r²SCAN run on Mg3In7 (C2/m) finished: bulk resistivity times mean free path along the axis where the product is largest = 11.8 ×10⁻¹⁶ Ω m²
r²SCAN run on Ca2AgSi3 (Fmmm) finished: bulk resistivity times mean free path along the axis where the product is largest = 104 ×10⁻¹⁶ Ω m²
r²SCAN run on Pt6InSb (P4/mmm) finished: bulk resistivity times mean free path along the axis where the product is largest = 29.5 ×10⁻¹⁶ Ω m²
r²SCAN run on Pd2IrTe2 (Ibam) finished: bulk resistivity times mean free path along the axis where the product is largest = 26.1 ×10⁻¹⁶ Ω m²
r²SCAN run on Ti3FeCo2 (P-3m1) finished: bulk resistivity times mean free path along the axis where the product is largest = 14.4 ×10⁻¹⁶ Ω m², spin polarization P of the electric current = 50 %
r²SCAN run on Pt3ZnB (C2/m) finished: bulk resistivity times mean free path along the axis where the product is largest = 17.7 ×10⁻¹⁶ Ω m²
r²SCAN run on Ca2CoAuN (P4/mmm) finished: bulk resistivity times mean free path along the axis where the product is largest = 19.2 ×10⁻¹⁶ Ω m²
r²SCAN run on ScHfAu6 (Pmm2) finished: bulk resistivity times mean free path along the axis where the product is largest = 19.5 ×10⁻¹⁶ Ω m²